Simulation summary

AlBa4NbO8 in Cmmm by r2SCAN → shear modulus 53 GPa, Young's modulus 137 GPa
ordered Y3CTe1.5Se0.5 in C2/m by r2SCAN → shear modulus 52.8 GPa, Young's modulus 130 GPa, Poisson ratio 0.23, density 5.91 g/cm³, hydrostatic bulk modulus 80.9 GPa, universal anisotropy index 0.19